compound & symmetry & theory & reflection dip wavelength λ_dip [nm] & dip reflectance [%] \\
\hline
PdCuP & F-43m & DFT-r2SCAN & 440 & 14 \\